DFT results

compound  space group  functional  result
Y4Ni2Ru2Ga  Cm  PBEsol  unit cell volume 349.1 Å³; number of atoms in the cell 18; volume per atom 19.39 Å³
FeTi2S4  C2/m  PET-OMat-S (machine-learned potential)  unit cell volume (Z = 2) 216.0 Å³
MgGeSb2  P3m1  WC  unit cell volume (4 atoms) 129.5 Å³
YGaCO  R-3m  PBEsol  unit cell volume (hexagonal axes, Z = 6) 322.5 Å³; volume per atom 13.44 Å³
CoSn₂Si₂ (cobalt tin silicide)  Pmmn, no. 59  r2SCAN  unit cell volume 1465 Å³; number of atoms in the cell 80
Ce3SnO8  P4/mmm  PBE  unit cell volume (12 atoms) 157.5 Å³
Cs₂CdZnF₆ (cesium cadmium zinc fluoride)  Fm3̄m, no. 225  r2SCAN  unit cell volume 656.1 Å³; number of formula units Z 4
CsVO3  Pbcm  PBE  unit cell volume 457.2 Å³; number of formula units Z 4
Ce-Co-In compound CeCoIn₅  P4/mmm, no. 123  PBE  unit cell volume (Z = 1) 163.0 Å³
Na₃SrCa₂AsSb₂  Amm2, no. 38  PBEsol+D3(BJ)  unit cell volume (Z = 2) 472.6 Å³
Gd-Sn compound Gd₃Sn₇  Cmmm, no. 65  HSEsol  unit cell volume (20 atoms) 507.4 Å³
CrMo5Si2  P-4m2  PBE  unit cell volume 114.4 Å³; number of atoms in the cell 8
Pd-Pb compound Pd₃Pb  Pm3̄m, no. 221  PET-OMat (a learned potential that was trained on PBE), at its own relaxed structure and not DFT's  unit cell volume (4 atoms) 69.52 Å³
Na₂AuH₃ (sodium gold hydride)  R3̄m, no. 166  r2SCAN  unit cell volume (hexagonal axes, 18 atoms) 253.8 Å³; volume per atom 14.10 Å³
Ni₃OsO₆ (nickel osmium oxide)  R3, no. 146  r2SCAN  unit cell volume (hexagonal axes) 296.7 Å³; number of atoms in the cell 30
Fr₂NaGaCl₆ (francium sodium gallium chloride)  Fm3̄m, no. 225  r2SCAN+D3(BJ)-ATM  unit cell volume (40 atoms) 1118 Å³; volume per atom 27.96 Å³
ordered In₀.₅Sc₀.₅N  P3m1, no. 156  PBEsol  unit cell volume (4 atoms) 59.13 Å³; volume per atom 14.78 Å³
In-Sn compound In₃Sn  Immm, no. 71  r2SCAN  unit cell volume 214.2 Å³; number of atoms in the cell 8; volume per atom 26.78 Å³
wolframite-type InVO4  P2/c  HSE06  unit cell volume (Z = 2) 131.3 Å³; volume per atom 10.94 Å³
Y3ScGa2Se6  Cm  PBEsol  unit cell volume (24 atoms) 554.8 Å³
Cs₂NaTlF₆ (cesium sodium thallium fluoride)  Fm3̄m, no. 225  B3LYP  unit cell volume (Z = 4) 768.5 Å³
CrZn5  Cmmm  r2SCAN  unit cell volume 170.3 Å³; number of atoms in the cell 12
Ni₂AsS₂  P6₃/mmc, no. 194  r2SCAN+rVV10  unit cell volume 151.2 Å³; number of formula units Z 2
WVO₄ (tungsten vanadium oxide)  P2₁/c, no. 14  PET-OMat-S (machine-learned potential)  unit cell volume (Z = 2) 138.2 Å³; volume per atom 11.52 Å³
TiGeSi  Fdd2, no. 43  PBEsol  unit cell volume (24 atoms) 351.2 Å³
Ta5Cr  P4/mmm  HSE06  unit cell volume (Z = 1) 102.0 Å³
Ru-Al compound RuAl₆  Cmcm, no. 63  r2SCAN  unit cell volume 433.2 Å³; number of atoms in the cell 28; volume per atom 15.47 Å³
A15 trimolybdenum silicide  -  PBEsol  unit cell volume 115.0 Å³; number of atoms in the cell 8; volume per atom 14.37 Å³
La₂RuPtSi₆ (lanthanum ruthenium platinum silicide)  Amm2, no. 38  r2SCAN  unit cell volume 364.7 Å³; number of atoms in the cell 20; volume per atom 18.23 Å³
Rb₂PdOSe  Imm2, no. 44  BLYP  unit cell volume 267.0 Å³; number of formula units Z 2; volume per atom 26.70 Å³
PdNiSi₂ (palladium nickel silicide)  Pmn2₁, no. 31  PBE  unit cell volume 109.7 Å³; number of formula units Z 2; volume per atom 13.71 Å³
Ba-Ag compound BaAg₅  P6/mmm, no. 191  PET-OMat-S (machine-learned potential)  unit cell volume 141.1 Å³; number of atoms in the cell 6; volume per atom 23.51 Å³